DFT results

tetragonal lanthanum vanadate
functional: PBE
unit cell volume: 371.5 Å³
number of formula units Z: 4
volume per atom: 15.48 Å³